Simulation summary

Task: estimate the r²SCAN+rVV10 result for orthorhombic Nb$_6$HI$_{11}$ (space group Pccn).
Answer: distance between the nearest niobium and hydrogen atoms 2.01 angstrom and distance between the nearest niobium and iodine atoms 2.85 angstrom

Q: What does r2SCAN give for triclinic Ag$_2$Sb$_2$S$_5$ (space group P$\bar{1}$)?
A: The shortest S–S bond length is 2.10 angstrom, the distance between the nearest antimony and sulfur atoms is 2.47 angstrom and the distance between the nearest silver and sulfur atoms is 2.52 angstrom.

Q: What does r2SCAN give for orthorhombic IrFeSi (space group Pnma)?
A: The distance between the nearest iridium and silicon atoms is 2.44 angstrom and the distance between the nearest iron and silicon atoms is 2.49 angstrom.

Task: estimate the r2SCAN result for trigonal PtRhSr$_6$ (space group P$\bar{3}$1c).
Answer: distance between the nearest strontium and rhodium atoms 2.97 angstrom and distance between the nearest strontium and platinum atoms 3.02 angstrom

Q: What does r2SCAN give for cubic AlMgF$_6$ (space group Fm$\bar{3}$m)?
A: The distance between the nearest aluminum and fluorine atoms is 1.79 angstrom and the distance between the nearest magnesium and fluorine atoms is 1.96 angstrom.

Task: estimate the r2SCAN result for tetragonal ZnPd$_3$Mg$_4$ (space group P4/mmm).
Answer: distance between the nearest magnesium and palladium atoms 2.72 angstrom and distance between the nearest magnesium and zinc atoms 2.82 angstrom

Q: What does r2SCAN give for orthorhombic Ag$_3$Y$_2$La$_3$ (space group Immm)?
A: The distance between the nearest yttrium and silver atoms is 3.05 angstrom and the distance between the nearest lanthanum and silver atoms is 3.28 angstrom.

Task: estimate the r2SCAN result for tetragonal CrMo$_4$W (space group P4/mmm).
Answer: distance between the nearest molybdenum and chromium atoms 2.66 angstrom, shortest Mo–Mo bond length 2.71 angstrom and distance between the nearest tungsten and molybdenum atoms 2.72 angstrom